crystal, symmetry, theory, result
intermetallic Ba8PdZn2, "C2/m, #12", r2SCAN, absolute value of eQV_zz/h at the zinc nucleus 3.54 MHz; highest-frequency Zn NQR line 1.01 MHz
TaOIBrCl, "C2/m, #12", r²SCAN+rVV10, absolute value of eQV_zz/h at the oxygen nucleus 0.374 MHz; highest-frequency O NQR line 0.101 MHz; electric field gradient V_zz at I 26.2 ×10²¹ V/m²; asymmetry parameter of the electric field gradient at I 0.51; absolute value of eQV_zz/h at the iodine nucleus 436 MHz; highest-frequency I NQR line 125 MHz
K2Na4Co2O5, P42/mnm, r²SCAN+U, absolute value of eQV_zz/h at the cobalt nucleus 42.1 MHz; highest-frequency Co NQR line 8.76 MHz
LuNbO4 (lutetium niobium oxide), "P2/c, #13", r2SCAN, absolute value of eQV_zz/h at the niobium nucleus 99.5 MHz; highest-frequency Nb NQR line 16.6 MHz
LuSc2Pd4Si4 (lutetium scandium palladium silicide), "Immm, #71", r2SCAN, absolute value of eQV_zz/h at the scandium nucleus 5.16 MHz; highest-frequency Sc NQR line 1.07 MHz; electric field gradient V_zz at Pd -4.69 ×10²¹ V/m²; asymmetry parameter of the electric field gradient at Pd 0.08; absolute value of eQV_zz/h at the palladium nucleus 74.8 MHz; highest-frequency Pd NQR line 22.4 MHz
intermetallic Sc2HfCu3, "Cmmm, #65", r2SCAN, absolute value of eQV_zz/h at the hafnium nucleus 515 MHz; highest-frequency Hf NQR line 107 MHz
intermetallic CaCuZnGa2, "I-4m2, #119", r2SCAN, absolute value of eQV_zz/h at the copper nucleus 0.751 MHz; highest-frequency Cu NQR line 0.375 MHz; electric field gradient V_zz at Zn -0.33 ×10²¹ V/m²; asymmetry parameter of the electric field gradient at Zn 0.00; absolute value of eQV_zz/h at the zinc nucleus 0.961 MHz; highest-frequency Zn NQR line 0.288 MHz
RbMoO(PO4)Cl, P4/nmm, r²SCAN+U, absolute value of eQV_zz/h at the chlorine nucleus 8.72 MHz; highest-frequency Cl NQR line 4.36 MHz
monoclinic Sr2ZnWO6, -, r2SCAN, absolute value of eQV_zz/h at the zinc nucleus 1.01 MHz; highest-frequency Zn NQR line 0.301 MHz; electric field gradient V_zz at W 1.42 ×10²¹ V/m²; asymmetry parameter of the electric field gradient at W 0.63
Li4BiSc3S8 (lithium bismuth scandium sulfide), "R-3m, #166", r2SCAN, absolute value of eQV_zz/h at the scandium nucleus 3.18 MHz; highest-frequency Sc NQR line 0.651 MHz
KNiAsCl6, P312, r²SCAN+U+rVV10, absolute value of eQV_zz/h at the nickel nucleus 1.23 MHz; highest-frequency Ni NQR line 0.615 MHz; electric field gradient V_zz at As 0.29 ×10²¹ V/m²; asymmetry parameter of the electric field gradient at As 0.00; absolute value of eQV_zz/h at the arsenic nucleus 2.17 MHz; highest-frequency As NQR line 1.09 MHz
Ti2TaGe6 (titanium tantalum germanide), "C222, #21", r2SCAN, absolute value of eQV_zz/h at the tantalum nucleus 269 MHz; highest-frequency Ta NQR line 57.1 MHz
Rb2NiBr2Cl4, I4/mmm, r²SCAN+U+rVV10, absolute value of eQV_zz/h at the nickel nucleus 4.79 MHz; highest-frequency Ni NQR line 2.40 MHz; electric field gradient V_zz at Br 57.9 ×10²¹ V/m²; asymmetry parameter of the electric field gradient at Br 0.00; absolute value of eQV_zz/h at the bromine nucleus 432 MHz; highest-frequency Br NQR line 216 MHz
BiHfTaO6 (bismuth hafnium tantalum oxide), "P-31c, #163", r2SCAN, absolute value of eQV_zz/h at the hafnium nucleus 790 MHz; highest-frequency Hf NQR line 169 MHz; electric field gradient V_zz at Ta 8.31 ×10²¹ V/m²; asymmetry parameter of the electric field gradient at Ta 0.00; absolute value of eQV_zz/h at the tantalum nucleus 637 MHz; highest-frequency Ta NQR line 136 MHz
intermetallic Sr2InSn, "P4/mmm, #123", r2SCAN, absolute value of eQV_zz/h at the indium nucleus 95.7 MHz; highest-frequency In NQR line 16.0 MHz; electric field gradient V_zz at Sn 3.21 ×10²¹ V/m²; asymmetry parameter of the electric field gradient at Sn 0.00
Rb2LiCaBr5, Cmc21, r²SCAN+rVV10, absolute value of eQV_zz/h at the calcium nucleus 1.49 MHz; highest-frequency Ca NQR line 0.290 MHz